r2SCAN+rVV10 with HSE06 band edges gives orthorhombic SrBi2Ta2O9(100) covered by cubic SrTiO3(100) a valence band lineup (SrTiO3 measured from SrBi2Ta2O9) of 0.12 eV and a conduction band lineup (SrTiO3 measured from SrBi2Ta2O9) of -0.28 eV.